r2SCAN+rVV10 run on Ba3Bi2O (Cmcm) finished: states at the Fermi level per eV per atom of its element (Ba 5d) = 0.069, states at the Fermi level per eV per atom of its element (Bi 6s) = 0.012, states at the Fermi level per eV per atom of its element (Bi 6p) = 0.41, states at the Fermi level per eV per atom of its element (O 2p) = 0.008
DFT (r2SCAN) run on FeCoGaSi (F-43m) finished: states at the Fermi level per eV per atom of its element (Fe 3d) = 0.32, states at the Fermi level per eV per atom of its element (Co 3d) = 0.28, states at the Fermi level per eV per atom of its element (Ga 4s) = 0.004, states at the Fermi level per eV per atom of its element (Ga 4p) = 0.076, states at the Fermi level per eV per atom of its element (Si 3p) = 0.071
DFT (r2SCAN) run on Pt5SnGe (P4/mmm) finished: states at the Fermi level per eV per atom of its element (Pt 5d) = 0.12, states at the Fermi level per eV per atom of its element (Sn 5s) = 0.036, states at the Fermi level per eV per atom of its element (Sn 5p) = 0.12, states at the Fermi level per eV per atom of its element (Ge 4s) = 0.007, states at the Fermi level per eV per atom of its element (Ge 4p) = 0.038
DFT (r2SCAN) run on LaNi4Sn12 (Im-3) finished: states at the Fermi level per eV per atom of its element (La 5d) = 0.35, states at the Fermi level per eV per atom of its element (La 4f) = 0.20, states at the Fermi level per eV per atom of its element (Ni 3d) = 0.21, states at the Fermi level per eV per atom of its element (Sn 5s) = 0.048, states at the Fermi level per eV per atom of its element (Sn 5p) = 0.37
DFT (r2SCAN) run on Mg2Cu2SbAs (Pm) finished: states at the Fermi level per eV per atom of its element (Cu 3d) = 0.031, states at the Fermi level per eV per atom of its element (Sb 5s) = 0.008, states at the Fermi level per eV per atom of its element (Sb 5p) = 0.087, states at the Fermi level per eV per atom of its element (As 4s) = 0.011, states at the Fermi level per eV per atom of its element (As 4p) = 0.077
DFT (r2SCAN) run on Ca3CuGa3Si2 (P-62m) finished: states at the Fermi level per eV per atom of its element (Ca 3d) = 0.13, states at the Fermi level per eV per atom of its element (Cu 3d) = 0.074, states at the Fermi level per eV per atom of its element (Ga 4s) = 0.070, states at the Fermi level per eV per atom of its element (Ga 4p) = 0.15, states at the Fermi level per eV per atom of its element (Si 3p) = 0.18
DFT (r2SCAN) run on Sr2Pd6ZnB (R-3m) finished: states at the Fermi level per eV per atom of its element (Sr 4d) = 0.24, states at the Fermi level per eV per atom of its element (Pd 4d) = 0.13, states at the Fermi level per eV per atom of its element (Zn 3d) = 0.008, states at the Fermi level per eV per atom of its element (B 2p) = 0.47
DFT (r2SCAN) run on Pd5ZnAs (P4/mmm) finished: states at the Fermi level per eV per atom of its element (Pd 4d) = 0.21, states at the Fermi level per eV per atom of its element (Zn 3d) = 0.013, states at the Fermi level per eV per atom of its element (As 4s) = 0.044, states at the Fermi level per eV per atom of its element (As 4p) = 0.40
DFT (r2SCAN) run on HfCoPdZn (F-43m) finished: states at the Fermi level per eV per atom of its element (Hf 5d) = 0.61, states at the Fermi level per eV per atom of its element (Co 3d) = 0.24, states at the Fermi level per eV per atom of its element (Pd 4d) = 0.14, states at the Fermi level per eV per atom of its element (Zn 3d) = 0.010
DFT (r2SCAN) run on Hf2ZnN (P6_3/mmc) finished: states at the Fermi level per eV per atom of its element (Hf 5d) = 0.55, states at the Fermi level per eV per atom of its element (Zn 3d) = 0.020, states at the Fermi level per eV per atom of its element (N 2p) = 0.072
DFT (r2SCAN) run on CaMgRhGe2 (I-4m2) finished: states at the Fermi level per eV per atom of its element (Ca 3d) = 0.46, states at the Fermi level per eV per atom of its element (Rh 4d) = 1.02, states at the Fermi level per eV per atom of its element (Ge 4s) = 0.045, states at the Fermi level per eV per atom of its element (Ge 4p) = 0.58
DFT (r2SCAN) run on Fe5Pt4Au (P4/mmm) finished: states at the Fermi level per eV per atom of its element (Fe 3d) = 0.81, states at the Fermi level per eV per atom of its element (Pt 5d) = 0.23, states at the Fermi level per eV per atom of its element (Au 5d) = 0.17
DFT (r2SCAN) run on Co3Zn2 (R-3m) finished: states at the Fermi level per eV per atom of its element (Co 3d) = 0.72, states at the Fermi level per eV per atom of its element (Zn 3d) = 0.012
DFT (r2SCAN) run on Pd6Au2B (Fm-3m) finished: states at the Fermi level per eV per atom of its element (Pd 4d) = 0.20, states at the Fermi level per eV per atom of its element (Au 5d) = 0.12, states at the Fermi level per eV per atom of its element (B 2p) = 0.092
r2SCAN+rVV10 run on Fr4BiBr (C2/c) finished: states at the Fermi level per eV per atom of its element (Bi 6s) = 0.00, states at the Fermi level per eV per atom of its element (Bi 6p) = 0.16, states at the Fermi level per eV per atom of its element (Br 4p) = 0.00
DFT (r2SCAN) run on Sc4Mg3Sn (R-3m) finished: states at the Fermi level per eV per atom of its element (Sc 3d) = 1.10, states at the Fermi level per eV per atom of its element (Sn 5s) = 0.003, states at the Fermi level per eV per atom of its element (Sn 5p) = 0.079
DFT (r2SCAN) run on Sc3Pt2Ga (P4/mmm) finished: states at the Fermi level per eV per atom of its element (Sc 3d) = 0.50, states at the Fermi level per eV per atom of its element (Pt 5d) = 0.23, states at the Fermi level per eV per atom of its element (Ga 4s) = 0.042, states at the Fermi level per eV per atom of its element (Ga 4p) = 0.25
DFT (r2SCAN) run on TiV3 (P4/nmm) finished: states at the Fermi level per eV per atom of its element (Ti 3d) = 1.03, states at the Fermi level per eV per atom of its element (V 3d) = 0.98
DFT (r2SCAN) run on Sr4NiRh2C5 (C2/m) finished: states at the Fermi level per eV per atom of its element (Sr 4d) = 0.24, states at the Fermi level per eV per atom of its element (Ni 3d) = 0.75, states at the Fermi level per eV per atom of its element (Rh 4d) = 0.57, states at the Fermi level per eV per atom of its element (C 2p) = 0.26
DFT (r2SCAN) run on Ni6SbSe2 (I4mm) finished: states at the Fermi level per eV per atom of its element (Ni 3d) = 0.65, states at the Fermi level per eV per atom of its element (Sb 5s) = 0.032, states at the Fermi level per eV per atom of its element (Sb 5p) = 0.32, states at the Fermi level per eV per atom of its element (Se 4p) = 0.41
DFT (r2SCAN) run on FeSi-type CoGe finished: states at the Fermi level per eV per atom of its element (Co 3d) = 0.43, states at the Fermi level per eV per atom of its element (Ge 4s) = 0.013, states at the Fermi level per eV per atom of its element (Ge 4p) = 0.048
DFT (r2SCAN) run on HfZrBi (P4/nmm) finished: states at the Fermi level per eV per atom of its element (Hf 5d) = 0.81, states at the Fermi level per eV per atom of its element (Zr 4d) = 1.11, states at the Fermi level per eV per atom of its element (Bi 6s) = 0.010, states at the Fermi level per eV per atom of its element (Bi 6p) = 0.074
DFT (r2SCAN) run on NiPd2Zn (I4/mmm) finished: states at the Fermi level per eV per atom of its element (Ni 3d) = 2.19, states at the Fermi level per eV per atom of its element (Pd 4d) = 0.52, states at the Fermi level per eV per atom of its element (Zn 3d) = 0.012
DFT (r2SCAN) run on MgRu4Sn6 (I-42m) finished: states at the Fermi level per eV per atom of its element (Ru 4d) = 0.79, states at the Fermi level per eV per atom of its element (Sn 5s) = 0.035, states at the Fermi level per eV per atom of its element (Sn 5p) = 0.26